Computed values

We ran r2SCAN+rVV10 on SrSn3S4 [R3, No. 146] and found that its ΔH_f is -1.0 eV atom⁻¹.
When La2ZnSe [Cmcm, No. 63] is calculated with r2SCAN+rVV10, the intraband plasma frequency is 2.52 eV, the rms band velocity at the Fermi level is 3.47 ×10⁵ m/s, the λ × ρ_0 is 28.8 ×10⁻¹⁶ Ω m², the lowest plasma frequency ω_p is 0.65 eV, the largest principal plasma frequency is 3.15 eV and the ρ_0λ along the best axis is 19.3 ×10⁻¹⁶ Ω m².
We ran PBEsol on CaYSe2 [Fd-3m, No. 227] and found that its average volume per atom is 24 A^3/atom.
We ran r2SCAN on Hf2Fe7 [C2/m, No. 12] and found that its Fe–Fe nearest-neighbor distance is 2.41 Å and its shortest Hf–Fe distance is 2.83 Å.
When P63/mmc MoTe2(0001) on I4/mmm Ba2ZnN2(001) is calculated with r2SCAN+rVV10 with HSE06 band edges, the band offset VBM(MoTe2) − VBM(Ba2ZnN2) is -0.471 eV and the band offset CBM(MoTe2) − CBM(Ba2ZnN2) is -0.446 eV.
When MnPt2O6 [P-31m, No. 162] is calculated with r2SCAN + spin-orbit coupling, the Mn orbital magnetic moment (spin quantization axis along [120]) is 0.044 μB.
We ran r2SCAN on YScOSe2 [P4/nmm, No. 129] (remark: may be too low, without LO-TO splitting) and found that its highest phonon frequency ω_max is 605 cm^-1.
When Ag2UF8 [I4/mmm, No. 139] is calculated with PBEsol, the elastic stiffness c13 is 36.89 GPa, the elastic stiffness c33 is 92.58 GPa, the elastic stiffness c44 is 5.96 GPa, the polycrystalline Poisson's ratio ν (Hill average) is 0.424, the longitudinal acoustic velocity (polycrystalline average) is 2.665 km s⁻¹ and the S-wave velocity of the polycrystalline material is 0.969 km s⁻¹.
We ran r2SCAN+U on K5Ti2F12 [P1, No. 1] and found that its total magnetic moment per atom is 0.1 Bohr magnetons per atom.
We ran r2SCAN+U on Ba3Mn2ZrO9 [P63/mmc] (at 600 K) and found that its phonon thermal conductivity is 3.1 W/(m K), its isotope-pure lattice thermal conductivity (LTC) is 3.1 W/(m K), its lattice thermal conductivity κ_L for 100 nm grains is 2.5 W/(m K), its lattice thermal diffusivity (D_lat) is 1.1 mm²/s, its isochoric volumetric heat capacity is 2.91 MJ/(m³ K) and its heat-capacity-weighted phonon–phonon linewidth in per cent of frequency is 3.3.
We ran MACE-MPA-0 (machine-learned potential) on Ta4VFe5 [P4/mmm] (remark: without LO-TO splitting) and found that its top zone-centre optical mode is 248 cm^-1.
When a film of crystalline W3HfN4 on a-ZrO2, with 2 O/nm² at the interface is calculated with r2SCAN with HSE06 band edges (remark: a learned potential made the glass; doubtful), the E_F − E_v at the interface is 3.875 eV.
When Ti6Ru6OsAl [R-3, No. 148] is calculated with r2SCAN, the mass per unit volume is 9.22 g/cm³, the energy relative to competing phases is 7 meV per atom, the E_coh is 6.39 eV atom⁻¹ and the N(E_F) is 0.20 per eV per atom.
We ran HSE06 on K2LaO6At [Fm-3m, No. 225] (remark: doubtful: the result may have an error that comes from the set-up or the analysis) and found that its calculated largest gap near E_F is 4.245 eV.
We ran r2SCAN+rVV10 on Ba2Pt2Sb [C2/c, No. 15] and found that its interband imaginary permittivity ε″ at 0.5 eV is 25, its interband imaginary permittivity ε″ at 0.75 eV is 8.8, its interband imaginary permittivity ε″ at 1 eV is 13, its interband imaginary permittivity ε″ at 1.25 eV is 20, its interband imaginary permittivity ε″ at 1.5 eV is 19 and its interband imaginary permittivity ε″ at 2 eV is 16.
When a germanium-on-selenium antisite defect (Ge_Se) in alpha-germanium selenide [Pnma, No. 62] (in the growth that favours it most) is calculated with r2SCAN+rVV10 with HSE06 band edges (remark: further charges may be stable), the formation energy at the VBM for charge state 0 is 1.88 eV, the formation energy at the VBM for charge state -1 is 2.45 eV and the formation energy at the VBM for charge state -2 is 2.96 eV.
We ran r2SCAN+U on Mn12O5F19 [P1, No. 1] and found that its avg. Bader charge (Mn) is 1.77 e, its avg. Bader charge (O) is -1.17 e and its avg. Bader charge (F) is -0.81 e.
Experiment gives CuFeS2 (I-42d) a = 5.289, c = 10.423 Å (chalcopyrite). When chalcopyrite copper iron sulfide is calculated with rVV10, the a is 5.289 Å and the c is 10.408 Å.
We ran r2SCAN on Zr3Co2PtAl3 [P-62m] and found that its intraband plasma frequency is 2.70 eV, its rms band velocity at the Fermi level is 3.12 ×10⁵ m/s, its λ × ρ_0 is 21.8 ×10⁻¹⁶ Ω m², its lowest plasma frequency ω_p is 1.80 eV, its largest principal plasma frequency is 3.93 eV and its ρ_0λ along the best axis is 11.0 ×10⁻¹⁶ Ω m².
When VFe4Co [P4/mmm, No. 123] is calculated with r2SCAN, the lightness (L*) is 78, the CIELAB red-green coordinate a* is 1, the colour coordinate b* is 0.00 and the C* value in CIELAB color space is 1.
When La3Mg2Sb3O14 [R-3m, No. 166] is calculated with r2SCAN, the V_zz(La) is -9.74 ×10²¹ V/m², the La quadrupolar asymmetry parameter η_Q is 0.85, the size of the La NMR quadrupolar coupling C_Q is 48.5 MHz, the highest La NQR frequency is 9.60 MHz, the V_zz(Sb) is -15.9 ×10²¹ V/m² and the Sb quadrupolar asymmetry parameter η_Q is 0.07.
When Cs3Cu2Cl7 [Ccce, No. 68] is calculated with HSE06, the maximum absolute local magnetic moment on Cu (atomic-sphere integration) is 0.64 μB.
When CaZn5 [P6/mmm, No. 191] is calculated with r2SCAN, the unscreened Drude plasma energy is 6.30 eV, the smallest eigenvalue of the unscreened plasma frequency tensor is 5.98 eV, the lowest bulk plasmon energy is 11.57 eV, the localized surface plasmon resonance quality factor −ε_1/ε_2 at 633 nm is 0.01, the α_s (opaque sample) is 32 % and the daylight transmittance of a 10 nm film is 17 %.
When Hf3Te5Se [R3, No. 146] is calculated with optB88-vdW, the ΔH_f is -1.1 eV atom⁻¹.